Formula & Symmetry & System & Theory & Remark & Result \\
\hline
Fe9Al15O32 & C2 & - & r2SCAN+U & - & 44 component of the elastic stiffness tensor in Voigt notation 75.6 GPa; 55 component of the elastic stiffness tensor in Voigt notation 71.9 GPa; 66 component of the elastic stiffness tensor in Voigt notation 96.7 GPa; 15 component of the elastic stiffness tensor in Voigt notation -37.9 GPa; 25 component of the elastic stiffness tensor in Voigt notation 32.4 GPa; 35 component of the elastic stiffness tensor in Voigt notation -2.1 GPa \\
MoSeTe/BiI$_{3}$ van der Waals heterostructure & - & - & r2SCAN+rVV10 with HSE06 band edges & - & conduction band offset ΔE$_{c}$ (positive if lower in the bottom layer) 1.229 eV \\
cubic Cs$_{2}$SrZnCl$_{6}$ & Fm$\bar{3}$m & - & HSE06 & - & computed energy gap 5.9 eV \\
trigonal Ti$_{3}$C$_{2}$N & P$\bar{3}$m1 & +0.8% uniaxial strain parallel to [1$\bar{1}$00] & r2SCAN & - & lowest optical-branch frequency at the BZ center (negative for an imaginary mode) 178.8 cm^-1 \\
monoclinic Na$_{2}$MnSiO$_{4}$(CO$_{3}$) & P2$_{1}$/m & - & HSE06 & - & largest magnitude of the magnetisation integrated over one Mn-centred atomic sphere 2.63 μ_B \\
monoclinic Pb$_{2}$GeS$_{4}$ & P2$_{1}$/c & - & r2SCAN+rVV10 & without LO-TO splitting & highest-frequency Γ mode without LO–TO splitting 413 cm^-1 \\
monoclinic Pd$_{8}$Cu$_{2}$Si & C2/m & - & r2SCAN & - & E$_{f}$ -0.2 eV per atom \\
Rh2CuSb & I4/mmm & - & r2SCAN & - & E$_{f}$ -0.3 eV per atom \\
pyrophyllite dehydroxylate (Al$_{2}$Si$_{4}$O$_{11}$) & - & +1.5% [010] uniaxial strain, lateral dimensions fixed & SevenNet-l3i5+D3(BJ) (machine-learned potential) & - & lowest optical-branch frequency at the BZ center (negative for an imaginary mode) 86.35 cm^-1 \\
Mg2Cd2TeSe3 & C2 & (001) surface, ending in half a plane of Te over Cd & r2SCAN+rVV10 & - & shift of the outer Te atoms toward the vacuum, relative to the slab midplane 0.13 angstrom \\
hexagonal BaSr$_{2}$Y$_{6}$O$_{12}$ & P$\bar{6}$ & - & r2SCAN & - & density ρ 5.47 g/cm³; energy above the convex hull of competing phases 16 meV/atom; cohesive energy E$_{c}$ 6.66 eV per atom \\
orthorhombic MnRh$_{5}$ & Cmmm & - & r2SCAN & - & K$_{0}$ 230 GPa \\
monoclinic TiVO$_{4}$ & Pm & - & r2SCAN+U & - & conduction-band effective mass 1.80 mₑ \\
tetragonal magnesium tin nitride & I$\bar{4}$2d & at a temperature of 600 K & r2SCAN & - & a-axis κ$_{ph}$ within one 100 nm crystallite 10 W m-1 K-1; lattice thermal conductivity along the b axis within a single 100 nm grain 10 W m-1 K-1; intragrain lattice thermal conductivity along c for a grain size of 100 nm 12 W m-1 K-1 \\
monoclinic NaAu(SO$_{4}$)$_{2}$ & P2$_{1}$/c & mobile holes (h⁺) & r2SCAN+SOC & The holes are so heavy that they may hop rather than move in bands, which the calculation assumes & Seebeck coefficient at 300 K and a carrier concentration of 1e+18 cm⁻³ 712 uV/K; Seebeck coefficient at 300 K and a carrier concentration of 1e+19 cm⁻³ 514 uV/K; Seebeck coefficient at 300 K and a carrier concentration of 1e+20 cm⁻³ 319 uV/K; Seebeck coefficient at 300 K and a carrier concentration of 1e+21 cm⁻³ 140 uV/K \\
tetragonal Mg(ClO$_{2}$)$_{2}$·6H$_{2}$O & P4$_{2}$/nmc & - & r2SCAN+SOC & - & spin-orbit-induced spin splitting in the valence band 0.00 meV; valence-band spin-splitting constant 0.00 eV Å; SOC-induced conduction-band spin splitting 0.00 meV; spin-splitting coefficient α$_{CB}$ 0.00 eV Å \\